Q: What does r2SCAN + SOC give for P₂PtS₆ (C2, No. 5) (remark: The undoped crystal's own electrons and holes change the coefficient by 10 μV/K or more up to 10¹⁸ per cm³ at 900 K, and the second set's often at heavier doping and lower temperature too. Those values hang on the gap, and on giving electrons and holes the same relaxation time. r2SCAN usually makes a gap too narrow. HSE06 gives these bands a gap of 1.85 eV)?
A: The Seebeck coefficient S of the undoped material in its most conductive direction at 600 K is -69 μV K⁻¹, the Seebeck coefficient S of the undoped material in its most conductive direction at 900 K is -112 μV K⁻¹, the intrinsic thermopower along the second most conductive direction at 600 K is -324 μV K⁻¹, the intrinsic thermopower along the second most conductive direction at 900 K is -258 μV K⁻¹, the 600 K undoped thermopower along the axis of third-highest σ is -450 μV K⁻¹ and the 900 K undoped thermopower along the axis of third-highest σ is -303 μV K⁻¹.

Q: What does rMS-RPBEl give for ordered Fe₃Ga₀.₅Al₀.₅ (P4/mmm, No. 123)?
A: The magnetic moment is 1.77 Bohr magnetons per atom.

Task: estimate the r2SCAN result for GeHPt₂Pu (Cmcm, No. 63).
Answer: ⟨V_Bader⟩(Pu) 20.4 Å^3, ⟨V_Bader⟩(Pt) 20.9 Å^3, ⟨V_Bader⟩(Ge) 13.6 Å^3 and ⟨V_Bader⟩(H) 4.0 Å^3

Q: What does r2SCAN with HSE06 band edges give for TiCu deposited on GaAs(001) (remark: this method failed its lab check)?
A: The ΦBn is 0.54 eV and the ΦBp is 0.69 eV.

Q: What does r2SCAN+U give for the gamma-manganese dioxide (001) surface (C2/m, No. 12) (top layer O, then O and Mn, from the bulk band edges)?
A: The VBM depth below vacuum is 7.89 eV.

Q: What does r2SCAN+rVV10 give for Cl₆Ga₄H (Pmn2₁, No. 31)?
A: The C11 is 29.5 GPa, the C12 is 13.1 GPa, the C13 is 11.3 GPa, the C22 is 23.6 GPa, the C23 is 10.4 GPa and the C33 is 28.6 GPa.

Q: What does r2SCAN give for GaIr₆Zn₅ (Immm, No. 71)?
A: The reflectance (λ = 450 nm) is 45 %, the reflectance (λ = 550 nm) is 39 %, the reflectance (λ = 633 nm) is 36 % and the reflectance (λ = 650 nm) is 41 %.

Q: What does r2SCAN give for the GeSc₂Se (101̄7) surface (R3̄m, No. 166)?
A: The electron work function is 4.30 eV.

Task: estimate the r2SCAN result for V3GaC2 (P63/mmc).
Answer: n(V 3d) per atom summed over filled states 3.9, occupied V 3d band center relative to the Fermi level -3.14 eV, n(Ga 4s) per atom summed over filled states 1.1, occupied Ga 4s band center relative to the Fermi level -6.75 eV, n(Ga 4p) per atom summed over filled states 2.3 and occupied Ga 4p band center relative to the Fermi level -3.67 eV

Q: What does AMSET without the carriers' screening of phonons (r2SCAN's bands fitted to HSE06's, with spin-orbit coupling) give for ordered Hg₀.₂Cd₀.₈Te (R3m, No. 160)?
A: The fraction of hole scattering due to polar phonons in the pure crystal at 600 K is 92 %, the best-to-worst-axis S²σ ratio at 600 K from AMSET, at the hole concentration that maximises the best-axis S²σ is 2.9, the maximum p-type power factor along the best axis at 600 K from AMSET is 6.7 μW/(cm K²), the electrical conductivity σ computed with AMSET for 10¹⁹ cm⁻³ hole doping at 600 K is 33 S/cm and the hole mobility at p = 10¹⁹ cm⁻³ and 600 K (AMSET) is 21 cm²/Vs.

Task: estimate the r2SCAN result for ordered In₀.₅Al₀.₅Sb (P4̄m2, No. 115).
Answer: compression modulus 50 GPa

Q: What does vdW-DF3-opt1 give for Ga₄S₄SeTe (Imm2, No. 44)?
A: The ΔEf is -0.67 eV per atom.

Task: estimate the SCAN+rVV10 result for Ag₂Ga₂Y (I4/mmm, No. 139).
Answer: V/N 19.1 Å^3/atom

Task: estimate the HSE06 result for a neutral germanium vacancy (V_Ge) in GeMoO₄ (I4₁md, No. 109) (supercell size: 24 atoms).
Answer: DOS within ~0.4 eV of EF 0.005 states/eV per atom, M_tot per cell 4 μ_B and maximum site-projected spin moment 1.229 μ_B

Q: What does r2SCAN+rVV10 give for germanium monosulfide (P6₃mc, No. 186) (for T = 300 K)?
A: The upper cut-off frequency enclosing 50% of the integrated spectral thermal conductivity κ(ω) is 62 cm^-1 and the upper cut-off frequency enclosing 90% of the integrated spectral thermal conductivity κ(ω) is 112 cm^-1.

Q: What does r2SCAN+rVV10 give for the (103) surface of NdScSb (I4/mmm) (ending in half a plane of Sc over Sb)?
A: The half the trace of the surface stress tensor (tensile positive) is 1.2 N/m.

Task: estimate the r2SCAN result for calcium interstitial migration in silicon (q = +2).
Answer: migration energy for three-dimensional diffusion 1.60 eV

Task: estimate the r2SCAN result for CoTi₃ (P6₃/mmc, No. 194) (in the Ti₃Ga lattice).
Answer: lowest zone-centre optic mode frequency (negative when imaginary) -154.6 cm^-1

Q: What does r2SCAN give for AsCs₂H₃O₈Se (P1̄, No. 2)?
A: The hole effective mass mh* at 23° to the [111] axis is 18 mₑ and the valence-band hole effective mass at an angle of 24° to the reciprocal axis a* is 32 mₑ.

Q: What does r2SCAN shifted to the HSE06 gap give for terbium metaborate (Pbcn, No. 60) (remark: 4f levels left out)?
A: The lowest photon energy with direct absorption coefficient α_dir ≥ 1 μm⁻¹ is 7.54 eV, the calculated optical absorption onset relative to Eg is 0.32 eV, the lowest photon energy with direct absorption coefficient α_dir ≥ 10 μm⁻¹ is 8.10 eV, the direct-transition absorption coefficient α(589 nm) is 0.00 per μm and the ideal solar cell efficiency for a 0.5 μm thick absorber with direct absorption only is 0.0 %.

Task: estimate the HSE06 result for Si on Ta's site in Ta3N5 (Cmcm) (site 8f at 0 0.13 0.56) (remark: further charges may be stable).
Answer: transition level (-/3+) above Ev 1.13 eV and transition level (-/3+) below Ec 1.10 eV

Task: estimate the r2SCAN result for In₈Mg₅Sn (I4̄, No. 82).
Answer: reflectance (λ = 450 nm) 80 %, reflectance (λ = 550 nm) 79 %, reflectance (λ = 633 nm) 80 % and reflectance (λ = 650 nm) 80 %

Q: What does r2SCAN+U give for CuO₅PdSr₂ (Cmc2₁, No. 36)?
A: The ⟨V_Bader⟩(Sr) is 15.6 Å^3, the ⟨V_Bader⟩(Cu) is 11.0 Å^3, the ⟨V_Bader⟩(Pd) is 11.9 Å^3 and the ⟨V_Bader⟩(O) is 12.7 Å^3.

Q: What does HSE06+D3(BJ) give for C₅H₄N₂Se₂ (P2₁/m, No. 11)?
A: The ΔEf is 0.13 eV per atom.